Calculated properties

Zr$_{6}$RhAu in Pm$\bar{3}$, recoil-free γ-ray resonance absorption by gold-197 / r²SCAN / quadrupole splitting (Au) 0.00 mm/s